First-principles data

According to r2SCAN, Y4RuIn (F-43m) has a net magnetization of 0.00 μB per atom.